r²SCAN predicts that HgMg3STe3 (P3m1) has a unit cell volume of 250.0 Å³ and a number of formula units Z of 1.
rigid-ion Morse (force field) predicts that 2H-ScCuO2 has a unit cell volume (8 atoms) of 101.8 Å³.
r²SCAN gives BaFe2As2 (I4/mmm, No. 139) a unit cell volume (Z = 2) of 215.2 Å³.
GGA-PBEsol gives Ti3N2 (R-3c, No. 167) a unit cell volume (hexagonal axes, 30 atoms) of 327.0 Å³ and a volume per atom of 10.90 Å³.